{"compound": "rhombohedral In2MgN2", "space_group": "R-3m", "method": "DFT (r2SCAN)", "bulk modulus [GPa]": 115}
{"compound": "SrZnNiF6", "space_group": "P-31c", "method": "r2SCAN+U", "bulk modulus [GPa]": 77}
{"compound": "SnTe5", "space_group": "C2/m", "method": "r2SCAN+rVV10", "bulk modulus [GPa]": 26}
{"compound": "Rh", "system": "on the r2SCAN structure", "method": "RPA", "bulk modulus [GPa]": 270, "lab value": "bulk modulus = 270.4 GPa (measurement temperature between 1 and 300 K)"}
{"compound": "hexagonal SnPdSc", "space_group": "P-62c", "method": "DFT (r2SCAN)", "bulk modulus [GPa]": 114}
{"compound": "tetragonal Al3Co2", "space_group": "I4/mmm", "method": "DFT (r2SCAN)", "bulk modulus [GPa]": 161}
{"compound": "hexagonal CrHf2B6", "space_group": "P6/mmm", "method": "SevenNet-0 (machine-learned potential)", "bulk modulus [GPa]": 189}
{"compound": "orthorhombic SnBaSi2O6", "space_group": "Cmcm", "method": "DFT (r2SCAN)", "bulk modulus [GPa]": 79}
{"compound": "monoclinic In5Te6", "space_group": "C2/m", "method": "r2SCAN+rVV10", "bulk modulus [GPa]": 44}
{"compound": "GaGeSe3", "space_group": "P-31m", "method": "r2SCAN+rVV10", "bulk modulus [GPa]": 35}
{"compound": "monoclinic SnCaBr4", "space_group": "C2/m", "method": "DFT (LDA)", "bulk modulus [GPa]": 21}
{"compound": "Ga2Al2As3Sb", "space_group": "Fmm2", "method": "MACE-MPA-0 (machine-learned potential)", "bulk modulus [GPa]": 62}